Simulation summary

Calculations on PdLa$_{2}$Si$_{3}$ (Fmmm) with r²SCAN yield a formation energy relative to the convex hull of 0.0 meV atom⁻¹, an atomization energy per atom of 5.31 eV per atom, a density of states at the Fermi level of 0.63 per eV per atom, a band-structure Sommerfeld coefficient γ$_{band}$ of 9.00 mJ/(mol K²) and a D$_{calc}$ of 5.88 g/cm^3.
Calculations on CuAgAuZn2 (Cmcm) with r²SCAN yield a formation energy relative to the convex hull of 36 meV atom⁻¹, an atomization energy per atom of 2.74 eV per atom, a density of states at the Fermi level of 0.24 per eV per atom, a band-structure Sommerfeld coefficient γ$_{band}$ of 2.85 mJ/(mol K²), a D$_{calc}$ of 11.23 g/cm^3 and a formation enthalpy with spin-orbit coupling of -0.118 eV per atom.
Calculations on SnMnSb$_{2}$O$_{8}$ (Cmmm) with r²SCAN yield a formation energy relative to the convex hull of 28 meV atom⁻¹, an atomization energy per atom of 4.57 eV per atom, a density of states at the Fermi level of 0.13 per eV per atom, a band-structure Sommerfeld coefficient γ$_{band}$ of 3.7 mJ/(mol K²), a D$_{calc}$ of 6.35 g/cm^3 and a formation enthalpy with spin-orbit coupling of -1.699 eV per atom.
With r²SCAN, we obtain for Ru$_{2}$Mg$_{3}$La$_{2}$ (C2/m) a formation energy relative to the convex hull of 73 meV atom⁻¹, an atomization energy per atom of 3.81 eV per atom, a density of states at the Fermi level of 0.49 per eV per atom, a band-structure Sommerfeld coefficient γ$_{band}$ of 8.12 mJ/(mol K²) and a D$_{calc}$ of 5.57 g/cm^3.